Within r²SCAN+D3(BJ)-ATM, the (0 1 0) facet of TiSnSb (Fddd) (12.1 Å thick layer) is found to have a DOS within ~0.2 eV of E_F of 0.598 states/eV per atom. Ti6PtNiSi8 (Pm) was studied in DFT-PBEsol, where its cell parameter a equals 4.919 Å, its lattice parameter b equals 3.728 Å and its cell parameter along the c axis equals 12.43 Å. Al at the Ge position (Al_Ge) in CdZnGe2P4 (I-4) (2d position, fractional coordinates 0, 0.5, 0.75, optimal growth conditions for forming this defect) was studied in r²SCAN with HSE06 band edges, where its defect formation energy at the valence band maximum (q = 0) equals 0.92 eV and its defect formation energy at the valence band maximum (q = -1) equals 0.95 eV. N at the Se position (N_Se) in ordered GeSe0.875S0.125 (P-1) (Wyckoff position 2i (0.39, 0.41, 0.65)) was studied in DFT-HSE06 (remark: further charges may be stable), where its E(0/−1) - E_VBM equals 0.08 eV and its E_CBM - E(0/−1) equals 1.34 eV. Ba2PtCu (R3m) was studied in DFT-r2SCAN, where its resistivity ρ_a at T = 300 K equals 33 micro-ohm cm and its resistivity parallel to c at 300 K equals 39 micro-ohm cm. Within DFT-HSE06, K3Tb3PaS8 (R-3m) (remark: 4f levels left out) is found to have a theoretical min. direct gap of 1.77 eV. CuInSTe (R3m) was studied in PET-OMat-S (machine-learned potential), where its incompressibility equals 49 GPa. ZnMnCr4Se8 (F-43m) (at a temperature of 300 K) was studied in DFT-r2SCAN, where its cutoff frequency for 50% of the phonon heat transport equals 45 cm^-1 and its cutoff frequency for 90% of the phonon heat transport equals 95 cm^-1.